formula & symmetry & method & result \\
\hline
Tb2GeB2O8 & Pbcn & r2SCAN meta-GGA & first moment of the normalized terbium partial phonon density of states 136 cm-1; first moment of the normalized germanium partial phonon density of states 312 cm-1; first moment of the normalized boron partial phonon density of states 834 cm-1; first moment of the normalized oxygen partial phonon density of states 523 cm-1 \\
triclinic SrZr(PO$_{4}$)$_{2}$ & P-1, No. 2 & r2SCAN meta-GGA & first moment of the normalized strontium partial phonon density of states 114 cm-1; first moment of the normalized zirconium partial phonon density of states 233 cm-1; first moment of the normalized phosphorus partial phonon density of states 646 cm-1; first moment of the normalized oxygen partial phonon density of states 506 cm-1 \\
orthorhombic Li$_{2}$B$_{3}$O$_{4}$F$_{3}$ & P2$_{1}$2$_{1}$2$_{1}$, No. 19 & r2SCAN meta-GGA & first moment of the normalized lithium partial phonon density of states 393 cm-1; first moment of the normalized boron partial phonon density of states 903 cm-1; first moment of the normalized oxygen partial phonon density of states 593 cm-1; first moment of the normalized fluorine partial phonon density of states 340 cm-1 \\
monoclinic YAgTeSe & P2$_{1}$, No. 4 & r2SCAN+rVV10 & first moment of the normalized silver partial phonon density of states 71 cm-1; first moment of the normalized yttrium partial phonon density of states 130 cm-1; first moment of the normalized tellurium partial phonon density of states 108 cm-1; first moment of the normalized selenium partial phonon density of states 132 cm-1 \\